Simulation summary

Compound  Symmetry  System  Functional  Median MFP of heat-carrying phonons [nm]  Median group velocity of heat-carrying phonons [km s⁻¹]  Median τ of heat-carrying phonons [ps]
CaTaSbO6  P-31c  at 300 K  r2SCAN meta-GGA  35  2.9  13
Cu<sub>2</sub>ZnSiSe<sub>2</sub>S<sub>2</sub>  C2  at a temperature of 600 K  r2SCAN meta-GGA  78  2.8  23
YSAG (Y<sub>3</sub>Sc<sub>2</sub>Al<sub>3</sub>O<sub>12</sub>)  -  at a temperature of 300 K  r2SCAN meta-GGA  89  4.2  15
NiSi  Pmmn  at a temperature of 600 K  r2SCAN meta-GGA  10  3.8  2.5
orthorhombic Al₂BiSbO₈  Cmmm  at 600 K  r2SCAN meta-GGA  27  3.6  6.6
AgInSnS<sub>4</sub>  Imma  at a temperature of 300 K  r2SCAN meta-GGA  58  2.2  19
cristobalite-type BAsO<sub>4</sub>  -  at a temperature of 600 K  r2SCAN meta-GGA  29  4.0  7.4
SrRh<sub>2</sub>(P<sub>2</sub>O<sub>7</sub>)<sub>2</sub>  P-1  at a temperature of 300 K  r2SCAN meta-GGA  25  3.1  6.3